Simulation summary

According to r2SCAN meta-GGA, Sr2LuIrO6 in P21/c (remark: without LO-TO splitting) has a highest Γ-point phonon frequency of 775 cm^-1. At the r²SCAN+U level, MgTiSn(PO₄)₃ in R3c shows a minimum P–O interatomic distance of 1.51 Å, a minimum Ti–O interatomic distance of 1.98 Å, a minimum Sn–O interatomic distance of 1.99 Å and a minimum Mg–O interatomic distance of 2.13 Å.